[r2SCAN] Hf-Ti-Sn compound HfTi6Sn6 (P6/mmm): orbital-resolved DOS at EF for Hf 5d (eV⁻¹ per Hf atom) = 0.79, orbital-resolved DOS at EF for Ti 3d (eV⁻¹ per Ti atom) = 0.70, orbital-resolved DOS at EF for Sn 5s (eV⁻¹ per Sn atom) = 0.014, orbital-resolved DOS at EF for Sn 5p (eV⁻¹ per Sn atom) = 0.14
[r2SCAN] L21 Co2ZrAl: orbital-resolved DOS at EF for Co 3d (eV⁻¹ per Co atom) = 0.22, orbital-resolved DOS at EF for Zr 4d (eV⁻¹ per Zr atom) = 0.22, orbital-resolved DOS at EF for Al 3p (eV⁻¹ per Al atom) = 0.19
[r2SCAN] Pd-Pt-Al compound Pd6Pt2Al (P4_2/mnm): orbital-resolved DOS at EF for Pd 4d (eV⁻¹ per Pd atom) = 1.12, orbital-resolved DOS at EF for Pt 5d (eV⁻¹ per Pt atom) = 1.34, orbital-resolved DOS at EF for Al 3p (eV⁻¹ per Al atom) = 0.16
[r2SCAN] barium indium gallium germanide (Ba3InGaGe2) (Imm2): orbital-resolved DOS at EF for Ba 5d (eV⁻¹ per Ba atom) = 0.51, orbital-resolved DOS at EF for In 5s (eV⁻¹ per In atom) = 0.037, orbital-resolved DOS at EF for In 5p (eV⁻¹ per In atom) = 0.23, orbital-resolved DOS at EF for Ga 4s (eV⁻¹ per Ga atom) = 0.040, orbital-resolved DOS at EF for Ga 4p (eV⁻¹ per Ga atom) = 0.27, orbital-resolved DOS at EF for Ge 4s (eV⁻¹ per Ge atom) = 0.008
[r2SCAN] Ti-Fe-Al compound TiFeAl (Cmcm): orbital-resolved DOS at EF for Ti 3d (eV⁻¹ per Ti atom) = 0.72, orbital-resolved DOS at EF for Fe 3d (eV⁻¹ per Fe atom) = 0.71, orbital-resolved DOS at EF for Al 3p (eV⁻¹ per Al atom) = 0.25
[r2SCAN] Pd7GeSb2 (I4/mmm): orbital-resolved DOS at EF for Pd 4d (eV⁻¹ per Pd atom) = 0.14, orbital-resolved DOS at EF for Ge 4s (eV⁻¹ per Ge atom) = 0.026, orbital-resolved DOS at EF for Ge 4p (eV⁻¹ per Ge atom) = 0.31, orbital-resolved DOS at EF for Sb 5s (eV⁻¹ per Sb atom) = 0.021, orbital-resolved DOS at EF for Sb 5p (eV⁻¹ per Sb atom) = 0.32
[r2SCAN] ScMgZn11 (C2/m): orbital-resolved DOS at EF for Sc 3d (eV⁻¹ per Sc atom) = 0.72, orbital-resolved DOS at EF for Zn 3d (eV⁻¹ per Zn atom) = 0.005
[r²SCAN+rVV10] palladium zirconium telluride (PdZr2Te4) (C2/m): orbital-resolved DOS at EF for Pd 4d (eV⁻¹ per Pd atom) = 0.36, orbital-resolved DOS at EF for Zr 4d (eV⁻¹ per Zr atom) = 0.31, orbital-resolved DOS at EF for Te 5s (eV⁻¹ per Te atom) = 0.013, orbital-resolved DOS at EF for Te 5p (eV⁻¹ per Te atom) = 0.20
[r2SCAN] Pd2CuAs (Fm-3m): orbital-resolved DOS at EF for Pd 4d (eV⁻¹ per Pd atom) = 0.32, orbital-resolved DOS at EF for Cu 3d (eV⁻¹ per Cu atom) = 0.12, orbital-resolved DOS at EF for As 4s (eV⁻¹ per As atom) = 0.048, orbital-resolved DOS at EF for As 4p (eV⁻¹ per As atom) = 0.49
[r2SCAN] Ca2CoGa4Ge2 (I4/mmm): orbital-resolved DOS at EF for Ca 3d (eV⁻¹ per Ca atom) = 0.15, orbital-resolved DOS at EF for Co 3d (eV⁻¹ per Co atom) = 0.24, orbital-resolved DOS at EF for Ga 4s (eV⁻¹ per Ga atom) = 0.038, orbital-resolved DOS at EF for Ga 4p (eV⁻¹ per Ga atom) = 0.17, orbital-resolved DOS at EF for Ge 4s (eV⁻¹ per Ge atom) = 0.012, orbital-resolved DOS at EF for Ge 4p (eV⁻¹ per Ge atom) = 0.27
[r2SCAN] ZnGe2As3 (Cc): orbital-resolved DOS at EF for Zn 3d (eV⁻¹ per Zn atom) = 0.007, orbital-resolved DOS at EF for Ge 4s (eV⁻¹ per Ge atom) = 0.18, orbital-resolved DOS at EF for Ge 4p (eV⁻¹ per Ge atom) = 0.23, orbital-resolved DOS at EF for As 4s (eV⁻¹ per As atom) = 0.055, orbital-resolved DOS at EF for As 4p (eV⁻¹ per As atom) = 0.28
[r2SCAN] Pd-Cu-Ag compound Pd4Cu2Ag (R-3m): orbital-resolved DOS at EF for Pd 4d (eV⁻¹ per Pd atom) = 0.98, orbital-resolved DOS at EF for Cu 3d (eV⁻¹ per Cu atom) = 0.25, orbital-resolved DOS at EF for Ag 4d (eV⁻¹ per Ag atom) = 0.037